Simulation summary

| crystal | space group | theory | result |
|---|---|---|---|
| Ba2Sn2S5 | C2/m | r²SCAN+rVV10 | imaginary part of the interband dielectric function at 0.5 eV 0.00; imaginary part of the interband dielectric function at 0.75 eV 0.47; imaginary part of the interband dielectric function at 1 eV 6.6; imaginary part of the interband dielectric function at 1.25 eV 9.3; imaginary part of the interband dielectric function at 1.5 eV 16; imaginary part of the interband dielectric function at 2 eV 5.6 |
| monoclinic Hf₄NiCuP₂ | #6 | DFT-r2SCAN | imaginary part of the interband dielectric function at 0.5 eV 48; imaginary part of the interband dielectric function at 0.75 eV 39; imaginary part of the interband dielectric function at 1 eV 28; imaginary part of the interband dielectric function at 1.25 eV 20; imaginary part of the interband dielectric function at 1.5 eV 16; imaginary part of the interband dielectric function at 2 eV 13 |
| rhombohedral Sc₈OSe₄S₃ | #166 | DFT-r2SCAN | imaginary part of the interband dielectric function at 3 eV 3.1; imaginary part of the interband dielectric function at 5 eV 6.5 |
| orthorhombic Sc₄AsSe₃ | #65 | DFT-r2SCAN | imaginary part of the interband dielectric function at 3 eV 4.8; imaginary part of the interband dielectric function at 5 eV 9.4 |
| orthorhombic Sr₃AgGa | #63 | r²SCAN+rVV10 | imaginary part of the interband dielectric function at 0.5 eV 66; imaginary part of the interband dielectric function at 0.75 eV 33; imaginary part of the interband dielectric function at 1 eV 24; imaginary part of the interband dielectric function at 1.25 eV 19; imaginary part of the interband dielectric function at 1.5 eV 15; imaginary part of the interband dielectric function at 2 eV 8.1 |
| hexagonal Ti₄AgC₃ | #194 | DFT-r2SCAN | imaginary part of the interband dielectric function at 3 eV 13; imaginary part of the interband dielectric function at 5 eV 8.7 |
| Ag3SeF2 | Immm | DFT-r2SCAN | imaginary part of the interband dielectric function at 3 eV 3.4; imaginary part of the interband dielectric function at 5 eV 4.8 |
| orthorhombic Mg₂Pt₅Ge | #55 | DFT-r2SCAN | imaginary part of the interband dielectric function at 3 eV 13; imaginary part of the interband dielectric function at 5 eV 6.7 |
| hexagonal YNi₂B | #180 | DFT-r2SCAN | imaginary part of the interband dielectric function at 0.5 eV 71; imaginary part of the interband dielectric function at 0.75 eV 41; imaginary part of the interband dielectric function at 1 eV 32; imaginary part of the interband dielectric function at 1.25 eV 32; imaginary part of the interband dielectric function at 1.5 eV 28; imaginary part of the interband dielectric function at 2 eV 21 |
| SrNiRhAl5 | Imm2 | DFT-r2SCAN | imaginary part of the interband dielectric function at 3 eV 10; imaginary part of the interband dielectric function at 5 eV 6.5 |
| Zr5TiPd4 | P4/mmm | DFT-r2SCAN | imaginary part of the interband dielectric function at 0.5 eV 120; imaginary part of the interband dielectric function at 0.75 eV 73; imaginary part of the interband dielectric function at 1 eV 48; imaginary part of the interband dielectric function at 1.25 eV 31; imaginary part of the interband dielectric function at 1.5 eV 25; imaginary part of the interband dielectric function at 2 eV 14 |
| rhombohedral Ca₃Pt₂ | #148 | DFT-r2SCAN | imaginary part of the interband dielectric function at 0.5 eV 53; imaginary part of the interband dielectric function at 0.75 eV 40; imaginary part of the interband dielectric function at 1 eV 28; imaginary part of the interband dielectric function at 1.25 eV 21; imaginary part of the interband dielectric function at 1.5 eV 17; imaginary part of the interband dielectric function at 2 eV 12 |
| trigonal Mg₃RuZn₈ | #156 | DFT-r2SCAN | imaginary part of the interband dielectric function at 0.5 eV 79; imaginary part of the interband dielectric function at 0.75 eV 58; imaginary part of the interband dielectric function at 1 eV 51; imaginary part of the interband dielectric function at 1.25 eV 35; imaginary part of the interband dielectric function at 1.5 eV 42; imaginary part of the interband dielectric function at 2 eV 38 |
| Pd5PbSb | P4/mmm | DFT-r2SCAN | imaginary part of the interband dielectric function at 3 eV 10; imaginary part of the interband dielectric function at 5 eV 6.3 |
| orthorhombic Ti₄ZnGa₃ | #69 | DFT-r2SCAN | imaginary part of the interband dielectric function at 0.5 eV 50; imaginary part of the interband dielectric function at 0.75 eV 33; imaginary part of the interband dielectric function at 1 eV 23; imaginary part of the interband dielectric function at 1.25 eV 19; imaginary part of the interband dielectric function at 1.5 eV 19; imaginary part of the interband dielectric function at 2 eV 17 |
| tetragonal SrPd₂AuGe | #129 | DFT-r2SCAN | imaginary part of the interband dielectric function at 0.5 eV 44; imaginary part of the interband dielectric function at 0.75 eV 32; imaginary part of the interband dielectric function at 1 eV 27; imaginary part of the interband dielectric function at 1.25 eV 23; imaginary part of the interband dielectric function at 1.5 eV 23; imaginary part of the interband dielectric function at 2 eV 18 |
| Ba2PdAuAl6 | R-3m | DFT-r2SCAN | imaginary part of the interband dielectric function at 3 eV 17; imaginary part of the interband dielectric function at 5 eV 4.0 |
| monoclinic Zr₃NbSb | #12 | DFT-r2SCAN | imaginary part of the interband dielectric function at 3 eV 15; imaginary part of the interband dielectric function at 5 eV 11 |
| ZnInSn2 | P4/mmm | DFT-r2SCAN | imaginary part of the interband dielectric function at 3 eV 6.0; imaginary part of the interband dielectric function at 5 eV 1.3 |
| trigonal BiNiTe | #156 | r²SCAN+rVV10 | imaginary part of the interband dielectric function at 3 eV 10; imaginary part of the interband dielectric function at 5 eV 6.9 |
| tetragonal Sc₃Ge₂ | #127 | DFT-r2SCAN | imaginary part of the interband dielectric function at 3 eV 12; imaginary part of the interband dielectric function at 5 eV 11 |
| In3Se | Imm2 | r²SCAN+rVV10 | imaginary part of the interband dielectric function at 3 eV 16; imaginary part of the interband dielectric function at 5 eV 4.6 |
| tetragonal Y₃Mg₂Ag | #123 | DFT-r2SCAN | imaginary part of the interband dielectric function at 3 eV 10; imaginary part of the interband dielectric function at 5 eV 5.1 |
| tetragonal Li₂LaTa₂O₇ | #139 | DFT-r2SCAN | imaginary part of the interband dielectric function at 0.5 eV 0.66; imaginary part of the interband dielectric function at 0.75 eV 6.4; imaginary part of the interband dielectric function at 1 eV 3.5; imaginary part of the interband dielectric function at 1.25 eV 2.6; imaginary part of the interband dielectric function at 1.5 eV 2.2; imaginary part of the interband dielectric function at 2 eV 0.53 |